Computed values

Au6Ca3CuGe4 (space group Imm2)
functional: r2SCAN
interband part of Im ε(ω) at a photon energy of 0.5 eV: 46
interband part of Im ε(ω) at a photon energy of 0.75 eV: 41
interband part of Im ε(ω) at a photon energy of 1 eV: 28
interband part of Im ε(ω) at a photon energy of 1.25 eV: 27
interband part of Im ε(ω) at a photon energy of 1.5 eV: 24
interband part of Im ε(ω) at a photon energy of 2 eV: 19

AgGaPd2 (space group P4/mmm), (110) surface plane, film thickness 6.2 Å
functional: LDA
vacuum work function: 4.79 eV